Formula & Symmetry & System & Functional & Remark & Result \\
\hline
BaLaAgSe$_{3}$ & No. 63 & - & r²SCAN+rVV10 & - & elastic constant C$_{11}$ 95.0 GPa; elastic constant C$_{12}$ 33.9 GPa; elastic constant C$_{13}$ 23.4 GPa; elastic constant C$_{22}$ 63.2 GPa; elastic constant C$_{23}$ 28.7 GPa; elastic constant C$_{33}$ 82.7 GPa \\
CF-type CaAl$_{2}$O$_{4}$ & - & conduction electrons & r²SCAN + SOC & - & thermopower at 900 K for a doping level of 1e+18 cm⁻³ -657 μV K⁻¹; thermopower at 900 K for a doping level of 1e+19 cm⁻³ -459 μV K⁻¹; thermopower at 900 K for a doping level of 1e+20 cm⁻³ -266 μV K⁻¹; thermopower at 900 K for a doping level of 1e+21 cm⁻³ -108 μV K⁻¹ \\
Mg$_{3}$SnS$_{4}$ & No. 123 & strained +3.6% in shear between [100] and [001] & CHGNet 0.3.0 (machine-learned potential) & - & energy difference ΔE with respect to the unstrained lattice 0.414 meV per atom; σ$_{shear}$ 0.294 GPa \\
Rb$_{2}$CuFeSe$_{4}$ & No. 70 & - & r²SCAN + SOC & - & MAE per unit volume 0.72 MJ/m³; E$_{MCA}$ 0.98 meV per magnetic atom; spin magnetisation 0.16 T \\
ML GeS/Cr(110) & - & - & r²SCAN+rVV10 & the sheet didn't stay whole & unrelaxed interfacial cleavage energy 5.175 J m⁻²; WF of the contact 5.178 eV; change in vacuum level upon adsorption of the 2D material 0.528 eV \\
CaAl4O7 & C2/c & Ca 2p3/2 core level & DFT-HSE06 & - & E$_{B}$ measured from E$_{VBM}$ 343.32 eV \\
C14H13NO3S & P-1 & - & r²SCAN+rVV10 & - & electron occupation of the 2p subshell per carbon atom 2.8; band center ε_2p − E$_{VBM}$ of occupied C states -4.35 eV; electron occupation of the 1s subshell per hydrogen atom 0.7; band center ε_1s − E$_{VBM}$ of occupied H states -5.40 eV; electron occupation of the 2p subshell per oxygen atom 4.7; band center ε_2p − E$_{VBM}$ of occupied O states -3.35 eV \\
Sc3InS6 & R3 & interstitial Sc & DFT-HSE06 & further charges may be stable & transition level ε(3+/2+) measured from the VBM 1.63 eV; transition level ε(3+/2+) measured down from the CBM 0.77 eV; transition level ε(2+/+) measured from the VBM 1.78 eV; transition level ε(2+/+) measured down from the CBM 0.63 eV \\
PbSnTe$_{2}$ & No. 166 & vacancy on the Te sublattice (V$_{Te}$), growth conditions most conducive to defect formation & r²SCAN+rVV10 with HSE06 band edges & further charges may be stable & formation energy E$_{f}$ of the defect with charge +2 for a Fermi level at the top of the valence band 1.02 eV; formation energy E$_{f}$ of the defect with charge +1 for a Fermi level at the top of the valence band 1.51 eV; formation energy E$_{f}$ of the defect with charge 0 for a Fermi level at the top of the valence band 1.82 eV \\
C12H6N2S4 & P21/c & - & DFT-HSE06 & - & theoretical bandgap 2.41 eV \\
VFeCoGa & No. 216 & uniaxially strained by +0.8% along [001] & DFT-PBEsol & - & theoretical bandgap 0.00 eV \\
Cu$_{3}$TiS$_{4}$ & No. 215 & - & DFT-r2SCAN & - & unscreened plasma frequency 1.48 eV; square root of the mean-square Fermi velocity 1.29 ×10⁵ m/s; product of resistivity and mean free path 32.8 ×10⁻¹⁶ Ω m²; current spin polarization -47 % \\
Cu(111)/BAs(110) interface & - & - & r²SCAN+rVV10 with HSE06 band edges & - & E$_{c}$ − E$_{F}$ at the interface 1.54 eV \\
MgAu$_{4}$Zn$_{5}$ & No. 12 & - & DFT-r2SCAN & - & formation energy -0.26 eV per atom \\
CaLaAuIn & No. 216 & - & DFT-r2SCAN & - & real permittivity ε′ at 633 nm -5.9; imaginary dielectric function ε$_{2}$(633 nm) 19 \\
RhP & No. 62 & - & DFT-r2SCAN & - & mean imaginary part of the interband dielectric function from 800 to 2500 nm 21 \\